Calculated properties

formula, symmetry, functional, size of the N NMR quadrupolar coupling C_Q [MHz], position of the highest-frequency peak in the nitrogen NQR spectrum [MHz], Br-site V_zz [×10²¹ V/m²], asymmetry parameter of the electric field gradient at Br, size of the Br NMR quadrupolar coupling C_Q [MHz], position of the highest-frequency peak in the bromine NQR spectrum [MHz]
C17H13BrClNO, P-1, r2SCAN+rVV10, 4.07, 3.41, 71.6, 0.10, 535, 268